compound & symmetry & method & result \\
\hline
Ga$_2$TeSe & R3m, #160 & r2SCAN+D3(BJ) & volume of the conventional unit cell (hexagonal axes) 330.4 Å³; number of formula units Z 3 \\
beta-TeO$_2$ & - & r2SCAN+rVV10 & volume of the conventional unit cell 365.5 Å³; number of formula units Z 8; volume per atom 15.23 Å³ \\
MgCoGeO$_4$ & Imma, #74 & GGA-PBEsol & volume of the conventional unit cell 287.7 Å³; number of formula units Z 4 \\
Fe2CoCu & Pmmm & EAM (force field) & volume of the conventional unit cell 46.83 Å³; number of formula units Z 1 \\
Pd$_2$Cu$_3$ & C2/m, #12 & GGA-PBEsol & volume of the conventional unit cell (10 atoms) 127.3 Å³; volume per atom 12.73 Å³ \\
BaTaSe$_3$ & P6$_3$/mmc, #194 & r²SCAN & volume of the conventional unit cell 266.7 Å³; number of atoms in the cell 10 \\
Nb$_3$CoNi$_2$Si$_3$ & P3m1, #156 & r²SCAN & volume of the conventional unit cell 134.5 Å³; number of atoms in the cell 9; volume per atom 14.94 Å³ \\
Ni(C$_2$H$_8$N$_2$)(C$_2$O$_4$) & C2/m, #12 & r2SCAN+rVV10 & volume of the conventional unit cell (38 atoms) 313.1 Å³ \\